{"compound": "Sc2GaAlN4", "space_group": "#82", "system": "uniaxially strained by -1.5% along [110]", "method": "r²SCAN", "ε(0)": 11.0}
{"compound": "RbAuSe", "space_group": "#63", "method": "r²SCAN+D3(BJ)", "ε(0)": 7.4}
{"compound": "Ag2HgO4", "space_group": "#88", "method": "GGA-PBEsol", "remark": "doubtful", "ε(0)": 17.3}
{"compound": "Cs2UCl6 (cesium hexachlorouranate(IV))", "space_group": "#164", "method": "r²SCAN+U and HSE06", "ε(0)": 6.9}
{"compound": "Ca4ZnCdAs4", "space_group": "#8", "method": "GGA-PBEsol", "remark": "doubtful", "ε(0)": 18.7}
{"compound": "Li2BeSiO4", "space_group": "Pc", "method": "r²SCAN", "ε(0)": 6.1}
{"compound": "Nb3O7F", "space_group": "Cm", "method": "r²SCAN", "ε(0)": 23.8}
{"compound": "PBr7 (phosphorus heptabromide)", "space_group": "#62", "method": "r²SCAN and r²SCAN+rVV10", "ε(0)": 9.8}
{"compound": "Li2Ba3V2O7Cl4", "space_group": "#12", "method": "r²SCAN", "ε(0)": 12.2}
{"compound": "CsNa2RhCl6", "space_group": "#148", "method": "r²SCAN", "ε(0)": 4.8}
{"compound": "CaBr4", "space_group": "#2", "method": "GGA-PBEsol", "ε(0)": 12.2}
{"compound": "K2Se (potassium selenide)", "space_group": "#62", "method": "GGA-PBEsol", "ε(0)": 9.2}